Computed values

Crystal	Space group	Method	Result
Cu<sub>3</sub>LiMgS<sub>7</sub>Si<sub>2</sub>	No. 9	DFT (r2SCAN)	unit cell volume 1033 Å³; number of atoms in the cell 56
Bi<sub>2</sub>RuZr<sub>6</sub>	No. 189	DFT (r2SCAN)	cell volume 203.2 Å³; number of atoms in the cell 9
CoF<sub>6</sub>Sr	No. 166	r2SCAN+U	unit cell volume (hexagonal axes, 24 atoms) 291.6 Å³; volume per atom 12.15 Å³
Ca3ZnZr2Ti2O12	P42/n	DFT (r2SCAN)	cell volume V 469.2 Å³; number of formula units Z 2
HO<sub>3</sub>Rb<sub>3</sub>Sn<sub>2</sub>	No. 164	vdW-DF3-opt2	volume of the conventional unit cell 230.8 Å³; number of atoms in the cell 9; volume per atom 25.64 Å³
O<sub>6</sub>SnSr<sub>2</sub>Ti	No. 87	PET-MAD-S 1.6 (machine-learned potential)	unit cell volume (20 atoms) 252.0 Å³
corundum-type O<sub>3</sub>Rh<sub>2</sub>	-	MACE-MPA-0 (machine-learned potential)	volume of the conventional unit cell (hexagonal axes, Z = 6) 328.2 Å³
Sr3InO	Pm-3m	DFT (LDA)	unit cell volume (Z = 1) 130.8 Å³; volume per atom 26.15 Å³
Cs3AgSe2	R-3c	DFT (r2SCAN)	volume of the unit cell (hexagonal axes) 1626 Å³; number of formula units Z 6
HfS2	Pca21	PBEsol0	unit cell volume (Z = 4) 230.5 Å³
Fe<sub>4</sub>Ni<sub>3</sub>Pt<sub>2</sub>	No. 44	PET-OMat-S (machine-learned potential)	unit cell volume (Z = 2) 224.8 Å³; volume per atom 12.49 Å³
MoSn<sub>2</sub>	No. 140	OFR2	conventional cell volume 245.1 Å³; number of atoms in the cell 12
Li<sub>3</sub>Na<sub>2</sub>O<sub>5</sub>V	No. 15	PBE+U	unit cell volume 505.6 Å³; number of formula units Z 4; volume per atom 11.49 Å³
Zr2Ta2CN3	Imm2	DFT (PBEsol)	unit cell volume 187.3 Å³; number of formula units Z 2
Na<sub>2</sub>Rh	No. 225	hybrid DFT (HSE06)	conventional cell volume (Z = 4) 345.9 Å³
HfMoB4	Immm	DFT (PBEsol)	volume of the unit cell (12 atoms) 109.5 Å³; volume per atom 9.128 Å³